Calculated properties

Compound & Symmetry & System & Method & Theoretical bandgap [eV] & expt. \\
\hline
WCr (001) & P4/nmm, no. 129 & film thickness 12.0 Å & HSE12s & 0.00 & - \\
delafossite AgInO2 & - & structure relaxed at the r²SCAN level & B3LYP & 2.01 & band gap = 1.9 eV (α, delafossite) \\
skutterudite IrAs3 & - & - & HSE06+D3 & 0.79 & - \\
K3NaNb4O12 & Im-3m, no. 229 & -3.6% equibiaxial strain in (111), other strain components zero & M11 & 8.47 & - \\